{"formula": "KMn2F7", "sg": "Cmmm", "xc": "DFT-r2SCAN", "calculated band gap [eV]": 0.0}
{"formula": "moganite (SiO2)", "experiment": "SiO2 (phase not stated): band gap 9.0 eV (indirect)", "xc": "DFT-r2SCAN", "calculated band gap [eV]": 6.6}